Simulation summary

compound; space group; case; method; remark; result
RhTi3Se6; R-3; -; r2SCAN; -; "EFG V_zz (Rh) 1.09 ×10²¹ V/m²; (V_xx − V_yy)/V_zz at the Rh site 0.00; EFG V_zz (Se) 12.4 ×10²¹ V/m²; (V_xx − V_yy)/V_zz at the Se site 0.16"
MgZr(BO3)2; R-3; -; r2SCAN; -; "first moment of the normalized magnesium partial phonon density of states 297 cm-1; first moment of the normalized zirconium partial phonon density of states 208 cm-1; first moment of the normalized boron partial phonon density of states 895 cm-1; first moment of the normalized oxygen partial phonon density of states 512 cm-1"
Lu3Zr2N4; P-3m1; -; r2SCAN; -; mean density of states in a window of roughly ±0.2 eV centred on E_F 0.368 states/eV per atom
F4 Na2 Pd1; P21/c; valence-band holes; r2SCAN with spin–orbit coupling; -; "Seebeck coefficient α for a doping density of 1e+18/cm³ at 900 K 802 uV/K; Seebeck coefficient α for a doping density of 1e+19/cm³ at 900 K 605 uV/K; Seebeck coefficient α for a doping density of 1e+20/cm³ at 900 K 406 uV/K; Seebeck coefficient α for a doping density of 1e+21/cm³ at 900 K 203 uV/K"
Co10Ge3O16; R-3m; -; HSE06; -; computed E_gap 3.24 eV
Ca1 Cs1 F6 Sc1; Imma; -; r2SCAN shifted to the HSE06 gap; -; "real part of the refractive index for E ∥ a at 589 nm 1.43; b-axis refractive index at 589 nm 1.45; refractive index n_c at 589 nm 1.44"
N2 O1 Zr2; P1; point defect C_{O}, 1a site at (0.29, 0.3, 0.82); r2SCAN with HSE06 band edges; further charges may be stable; "E(3+/4+) - E_VBM 0.97 eV; E_CBM - E(3+/4+) 1.68 eV; E(2+/3+) - E_VBM 1.29 eV; E_CBM - E(2+/3+) 1.36 eV; E(2-/2+) - E_VBM 1.45 eV; E_CBM - E(2-/2+) 1.20 eV"
Ca1 Cl3 Cs2 I1; Immm; -; PET-MAD-S 1.6 (machine-learned potential); doubtful: the cell and its end members may not have kept one structure; mixing enthalpy with respect to I4/mmm Cs2CaI4 and I4/mmm Cs2CaCl4 61.14 meV atom⁻¹
Be1 F4 In1 Na1; P21/m; -; r2SCAN+rVV10; -; "indium 5s occupation number per atom 1.7; normalized first moment of the occupied In 5s projected density of states about the VBM -1.60 eV; indium 5p occupation number per atom 0.6; normalized first moment of the occupied In 5p projected density of states about the VBM -3.59 eV; fluorine 2p occupation number per atom 5.6; normalized first moment of the occupied F 2p projected density of states about the VBM -4.69 eV"
monteponite (CdO); -; -; r2SCAN; -; "averaged Cd self-IFC 131 N/m; averaged O self-IFC 106 N/m"
Ag1 Hf2 Ti1; P4/mmm; -; PET-MAD-S 1.6 (machine-learned potential); -; "elastic constant C44 68.73 GPa; Voigt-Reuss-Hill Poisson ratio ν_VRH 0.346; longitudinal acoustic velocity (polycrystalline average) 3.779 km s⁻¹; transverse wave speed c_T in a polycrystalline solid 1.834 km s⁻¹; Debye temperature derived from elastic moduli 227.4 K"
Al5 Hf1 Ti2; I4/mmm; -; r2SCAN; -; enthalpy of formation -0.46 eV/atom